Calculated properties

PBEsol+DMFT run on Al3CoSn2Zr3 (No. 189), (10-10)-oriented surface, 12.1 Å thick film finished: Sommerfeld coefficient γ = 16.857 mJ/(mol K²)
PBEsol+DMFT run on Co4ScTi (No. 216) finished: Sommerfeld coefficient γ = 21.318 mJ/(mol K²)